DFT results

triclinic ZrTi5N5 (P1)
functional: r2SCAN
volume of the unit cell (Z = 1): 119.0 Å³